PdPt5Cu4 (space group P2/m); EAM (force field); cell volume (Z = 1) 136.3 Å³
HfZr2SnO8 (space group I-4); MACE-MPA-0 (machine-learned potential); cell volume 281.1 Å³; number of formula units Z 2
Y2Pt3PdGa2 (space group P3m1); N12; cell volume 146.6 Å³; number of formula units Z 1
LiZnPS4 (lithium zinc thiophosphate) (space group I-4); LDA; cell volume 277.8 Å³; number of atoms in the cell 14
LiZn (space group P4/mmm); PBEsol (remark: doubtful); cell volume 28.30 Å³; number of formula units Z 1; volume per atom 14.15 Å³
SrCuAl3 (space group I4mm); r2SCAN; cell volume (Z = 2) 202.3 Å³
NaGeClF2 (space group P21/m); r²SCAN+rVV10; cell volume (Z = 2) 183.4 Å³
BaSn7P10 (space group P1); r2SCAN; cell volume 478.0 Å³; number of formula units Z 1
Pt2Sn3 (space group P63/mmc); PBE; cell volume (Z = 2) 223.3 Å³
Li3Mn2ZnAs3 (space group P3m1); r²SCAN+rVV10; cell volume 158.0 Å³; number of atoms in the cell 9
RbInMo2O8 (rubidium indium molybdate) (space group P-3); r2SCAN; cell volume 222.5 Å³; number of atoms in the cell 12
RaPb2F6 (space group Immm); HSE06; cell volume 340.6 Å³; number of atoms in the cell 18
Lu2Mn3NiGa4 (space group C222); HSE06 (remark: not the ground state; doubtful); cell volume (20 atoms) 363.9 Å³
TaWC (space group P3m1); PET-OMAD-S (machine-learned potential); cell volume 38.74 Å³; number of atoms in the cell 3
LaNb2O6 (space group C2/m); r2SCAN; cell volume 256.3 Å³; number of formula units Z 2; volume per atom 14.24 Å³
In2SeS (space group R3m); PBE+D3(BJ); cell volume (hexagonal axes) 329.2 Å³; number of formula units Z 3